Compound & Space group & Method & Volume of the conventional unit cell (5 atoms) [Å³] & Volume per atom [Å³] \\
\hline
Al2Ni2Si & P-3m1, trigonal & r²SCAN & 64.60 & 12.92 \\